Calculated properties

compound, space group, functional, remark, result
AgGa2SbTe2, Cmc21, HSE06+D3, -, net magnetic moment 0.00 μB/formula unit
FeIr2, "Fmmm, No. 69", WC, -, total spin moment 0.00 μB per formula unit
Ga2VZn, "P4/mmm, No. 123", r²SCAN+SOC, another spin order may be lower, magnetic moment 1.16 μB per formula unit
Gd2MgO6Si, "P21/c, No. 14", DFT-PBE, -, net moment per formula unit 0.00 μB
CsMo2NbS3, "P21/m, No. 11", r²SCAN+rVV10, -, total spin moment per formula unit 0.00 μB
BrCrLiP, "P3m1, No. 156", DFT-PBE, another spin order may be lower, net magnetic moment 3.0 μB/formula unit
GaSb(PO4)2, C2, DFT-r2SCAN, -, magnetic moment per formula unit 0.00 μB
DyPtSi, Pnma, DFT-r2SCAN, 4f moments left out, total magnetic moment per formula unit 0.00 μB